Simulation summary

Compound; Space group; Method; Remark; Result
HfV2C2; Immm; r²SCAN; -; "unit cell volume 120.3 Å³; number of formula units Z 2"
Pb2GeS2Se; I4/mmm; PET-MAD-S 1.6 (machine-learned potential); -; "unit cell volume 305.6 Å³; number of formula units Z 2; volume per atom 25.47 Å³"
tetragonal GaAu2CaGe; P4/nmm, No. 129; r2SCAN+SOC; -; unit cell volume (10 atoms) 201.2 Å³
tetragonal ThGeSe; I4/mmm, No. 139; r2SCAN+rVV10; -; unit cell volume (Z = 4) 287.6 Å³
monoclinic Pb3SSe2; P2_1/m, No. 11; vdW-DF-C09; -; "unit cell volume 337.9 Å³; number of atoms in the cell 12"
monoclinic Al3YN4; C2/m, No. 12; PET-OMat-S (machine-learned potential); -; unit cell volume (Z = 2) 166.6 Å³
Zr2TiS3Se3; R3; PBE+D3(BJ); -; "unit cell volume (hexagonal axes) 590.4 Å³; number of formula units Z 3; volume per atom 21.87 Å³"
chalcopyrite ZnSiSb2; -; PET-OMat-S (machine-learned potential); -; "unit cell volume 453.6 Å³; number of formula units Z 4"
Fr2MnI4Cl2; I4/mmm; HISS; -; "unit cell volume 730.4 Å³; number of atoms in the cell 18"
CsCu4P3; R-3m; GGA-PBEsol; -; "unit cell volume (hexagonal axes) 430.6 Å³; number of formula units Z 3"
tetragonal ScHf3As2; P-4m2, No. 115; r²SCAN; -; "unit cell volume (6 atoms) 113.0 Å³; volume per atom 18.83 Å³"
trigonal AlBPSb; P3m1, No. 156; BEEF-vdW; -; "unit cell volume (4 atoms) 79.60 Å³; volume per atom 19.90 Å³"
trigonal SnZrHfTe6; P312, No. 149; r2SCAN+D3(BJ); -; "unit cell volume 285.0 Å³; number of atoms in the cell 9"
CrN2; P-6m2; SevenNet-l3i5 (machine-learned potential); -; "unit cell volume 23.54 Å³; number of formula units Z 1; volume per atom 7.848 Å³"
tetragonal Rh2LaP2; P4/nmm, No. 129; r²SCAN; -; unit cell volume (Z = 2) 169.5 Å³
tetragonal Tl6Pd; P4/mmm, No. 123; GGA-PBEsol; -; unit cell volume (Z = 1) 186.5 Å³
Cu6In2N; Fm-3m; HSE; -; "unit cell volume 489.5 Å³; number of formula units Z 4"
triclinic Ga4Ag4Se3S5; P1, No. 1; HSE; -; unit cell volume (16 atoms) 368.6 Å³
tetragonal AlGaCdSiAs4; I-4, No. 82; r2SCANh; -; unit cell volume (16 atoms) 371.2 Å³
rock-salt magnesium sulfide; Fm-3m, No. 225; LDA; -; "unit cell volume 134.8 Å³; number of formula units Z 4; volume per atom 16.85 Å³"
hexagonal WSSe; P-6m2, No. 187; rev-vdW-DF2; -; "unit cell volume 115.5 Å³; number of atoms in the cell 6; volume per atom 19.25 Å³"
Th3Zr3CN5; Cm; r²SCAN; -; "unit cell volume 351.1 Å³; number of atoms in the cell 24"
orthorhombic Cu2Ce2O2TeS; Imma, No. 74; SevenNet-0 (machine-learned potential); -; "unit cell volume (Z = 4) 569.8 Å³; volume per atom 17.81 Å³"
cubic nickel oxide; Fm-3m, No. 225; r2SCAN+U; -; unit cell volume (Z = 4) 73.20 Å³
SrSbAs; Cmcm; r2SCAN+rVV10; -; unit cell volume (Z = 4) 341.2 Å³
orthorhombic Ni3Ru3Co; Imm2, No. 44; HSE; doubtful: the cell isn't fully relaxed; "unit cell volume 175.4 Å³; number of atoms in the cell 14; volume per atom 12.53 Å³"
rhombohedral CuSr2O2I; R-3m, No. 166; r²SCAN; -; unit cell volume (hexagonal axes, Z = 3) 433.1 Å³
orthorhombic SrSbO2Cl; Cmcm, No. 63; GGA-PBEsol; -; "unit cell volume 366.4 Å³; number of formula units Z 4"
trigonal In3CuAg; P3m1, No. 156; SevenNet-l3i5 (machine-learned potential); -; "unit cell volume (Z = 1) 108.9 Å³; volume per atom 21.79 Å³"
Sr2ZrSnO6; I4/m; SevenNet-0+D3(BJ) (machine-learned potential); -; "unit cell volume (Z = 2) 276.2 Å³; volume per atom 13.81 Å³"
monoclinic TaLi5O5; C2/m, No. 12; PET-MAD-S 1.6 (machine-learned potential); -; "unit cell volume 212.9 Å³; number of atoms in the cell 22"
cubic Al3Ir4Fe; Im-3m, No. 229; r²SCAN; -; "unit cell volume (Z = 2) 215.2 Å³; volume per atom 13.45 Å³"